rock-salt CsF [Fm-3m], -3% biaxial strain in the (001) plane by GW (G0W0@PBEsol) → calculated bandgap 8.32 eV; vs measured: unstrained CsF (rocksalt, Fm-3m): band gap = 9.9 eV
alpha-eucryptite (LiAlSiO4) [#146] by PBE0 → calculated bandgap 7.79 eV
K2NiF4-type potassium tetrafluorozincate by PBE0 → calculated bandgap 7.49 eV
WCu2Pt [P4/mmm], on the lattice of WMo2Pt by PW91 → calculated bandgap 0.00 eV
Mn2TlAsTe [I4mm] by HSE06 → calculated bandgap 1.17 eV
TiHf3O8 [Cmmm] by r2SCAN → calculated bandgap 2.97 eV
delafossite copper indium oxide [#166], pressure: 1.5 GPa by HSEsol → calculated bandgap 1.77 eV
Cs2Ag6Cl [P-3], no spin by vdW-DF3-opt2 → calculated bandgap 0.00 eV